Computed values

1. AgF4Li (space group #14): r²SCAN+rVV10 unit cell volume (Z = 2) 144.5 Å³, volume per atom 12.04 Å³
2. LiS8 (space group #2): SCAN+rVV10 unit cell volume (9 atoms) 187.7 Å³, volume per atom 20.85 Å³
3. LiTa2MoH6 (space group C2/m): r²SCAN cell volume (Z = 2) 164.6 Å³
4. CHfNTa (space group #166): PET-MAD-S 1.6 (machine-learned potential) cell volume (hexagonal axes) 274.8 Å³, number of atoms in the cell 24
5. GeO8Si3 (space group #71): rigid-ion Morse (force field) conventional cell volume (48 atoms) 413.6 Å³
6. MgPb2Sn2Te5 (space group #44): SevenNet-l3i5 (machine-learned potential) cell volume V 656.2 Å³, number of formula units Z 2
7. Cd3Hg4Se2Te5 (space group #160): Stillinger-Weber (force field) cell volume (hexagonal axes) 1346 Å³, number of formula units Z 3
8. GeO8Si2Sn (space group #65): PET-MAD-S 1.6+D3(BJ) (machine-learned potential) volume of the conventional unit cell 219.3 Å³, number of atoms in the cell 24